Calculated properties

r2SCAN predicts that Pd$_6$AlGe (P4/mmm, No. 123) has a ρλ figure of merit along the worst transport axis of 13.2 ×10⁻¹⁶ Ω m².
r2SCAN with HSE06 band edges predicts that $\mathrm{F_{O}}$ in GeAs$_2$O$_4$ (P2$_1$/c, No. 14) (site 4e at 0.17 0.7 0.52, in the growth that favours it most) (remark: further charges may be stable) has a formation energy at the VBM for charge state +1 of -0.65 eV, a formation energy at the VBM for charge state 0 of 1.17 eV and a formation energy at the VBM for charge state -1 of 3.62 eV.